First-principles data

Within DFT-r2SCAN, Ag3ScIn2Se6 in C2/m is found to have a unit-cell volume of 657.3 Å³ and a number of atoms in the cell of 24.

Within BEEF-vdW, W3TiSi2C6 in P3m1 is found to have a unit-cell volume (Z = 1) of 146.1 Å³ and a volume per atom of 12.17 Å³.

Within r2SCAN+rVV10, cadmium gallium selenide (CdGa2Se4) in I4/m is found to have a unit-cell volume (Z = 2) of 356.4 Å³.

Sr2TlAsCl2 in P-6m2 was studied in MACE-MPA-0 (machine-learned potential), where its unit-cell volume (Z = 1) equals 195.0 Å³ and its volume per atom equals 32.51 Å³.

Within DFT-r2SCAN, Zn4Pd4La3 in Immm is found to have a unit-cell volume (Z = 2) of 450.1 Å³ and a volume per atom of 20.46 Å³.

Within Stillinger-Weber (force field), Zn4S2SeTe in I-4 is found to have a unit-cell volume of 364.9 Å³, a number of atoms in the cell of 16 and a volume per atom of 22.81 Å³.

Within PBE+D3(BJ), Na4Cl3F in Pm-3m is found to have a unit-cell volume (Z = 1) of 158.6 Å³.

CuPt14W in P4/mmm was studied in DFT-r2SCAN, where its unit-cell volume equals 241.3 Å³, its number of formula units Z equals 1 and its volume per atom equals 15.08 Å³.

Within DFT-r2SCAN, Al2CoFe in P4/mmm is found to have a unit-cell volume (4 atoms) of 46.96 Å³ and a volume per atom of 11.74 Å³.

Within DFT-r2SCAN, Cu3Ag5 in R-3m is found to have a unit-cell volume (hexagonal axes, Z = 3) of 367.1 Å³.

NbHfO4 in I4_1/amd was studied in MACE-MPA-0 (machine-learned potential), where its unit-cell volume (24 atoms) equals 258.9 Å³.

Within DFT-PBEsol, SnAl4Sb in P4/mmm is found to have a unit-cell volume (Z = 1) of 136.2 Å³.

NbLi3S4 in P-43m was studied in DFT-r2SCAN, where its unit-cell volume (8 atoms) equals 223.1 Å³.

Within DFT-PBEsol, CaV2O4 in Fd-3m is found to have a unit-cell volume of 654.6 Å³, a number of formula units Z of 8 and a volume per atom of 11.69 Å³.

bismuth selenide (Bi2Se3) in P-3m1 was studied in rev-vdW-DF2, where its unit-cell volume equals 149.0 Å³, its number of formula units Z equals 1 and its volume per atom equals 29.79 Å³.

Cu2NbTaSi4 in P4mm was studied in DFT-r2SCAN, where its unit-cell volume equals 111.3 Å³ and its number of formula units Z equals 1.

Sr2HfZrO6 in P4/m was studied in SevenNet-0 (machine-learned potential), where its unit-cell volume equals 141.9 Å³, its number of formula units Z equals 1 and its volume per atom equals 14.19 Å³.

SnGaZr4C2 in P-6m2 was studied in DFT-HSE06, where its unit-cell volume (8 atoms) equals 139.0 Å³.

Within AM05, SnCs2ClI5 in I4mm is found to have a unit-cell volume (Z = 2) of 824.4 Å³.

Within PET-OMat-S (machine-learned potential), YNiGe in P63/mmc is found to have a unit-cell volume of 109.8 Å³, a number of formula units Z of 2 and a volume per atom of 18.30 Å³.

SnGeSeTe in Pmn2_1 was studied in r2SCAN+rVV10, where its unit-cell volume equals 222.4 Å³, its number of formula units Z equals 2 and its volume per atom equals 27.80 Å³.

Within DFT-PBEsol, NbZnGa in P4/nmm is found to have a unit-cell volume of 91.60 Å³ and a number of atoms in the cell of 6.

Bi4MgO8 in P-1 was studied in DFT-r2SCAN, where its unit-cell volume (13 atoms) equals 197.9 Å³.

Al2CuLiSe4 in I-4 was studied in DFT (LDA), where its unit-cell volume (Z = 2) equals 339.2 Å³.

Sn3MgN4 in I4/mmm was studied in DFT-r2SCAN, where its unit-cell volume equals 204.2 Å³ and its number of atoms in the cell equals 16.

zirconium monosilicide (ZrSi) in I4_1/amd was studied in DFT-r2SCAN, where its unit-cell volume equals 282.1 Å³ and its number of atoms in the cell equals 16.

Within r2SCAN+rVV10, Pb2CaCl6 in P4_2/mnm is found to have a unit-cell volume of 562.9 Å³ and a number of formula units Z of 2.

A15 GaCr3 was studied in PBE0, where its unit-cell volume (8 atoms) equals 123.8 Å³.

GaBPAs in R3m was studied in DFT-PBEsol, where its unit-cell volume (hexagonal axes, Z = 3) equals 201.3 Å³.

Within AM05, CrNbS2O10 in P4 is found to have a unit-cell volume of 157.0 Å³ and a number of formula units Z of 1.

CrK2F4 in Fmmm was studied in SevenNet-0 (machine-learned potential) (remark: not the ground state), where its unit-cell volume equals 490.0 Å³ and its number of formula units Z equals 4.

Within DFT-r2SCAN, Gd15PbO24 in P1 is found to have a unit-cell volume (Z = 2) of 1264 Å³.